ordered Cu3I0.5Br0.5O4 (space group Fm-3m); DFT-r2SCAN; magnitude of C_Q(I): 9.05 MHz; highest pure quadrupole resonance frequency of iodine: 2.72 MHz; main component V_zz of the EFG tensor at Br: -0.21 ×10²¹ V/m²; Br quadrupolar asymmetry parameter η_Q: 0.00; magnitude of C_Q(Br): 1.54 MHz; highest pure quadrupole resonance frequency of bromine: 0.771 MHz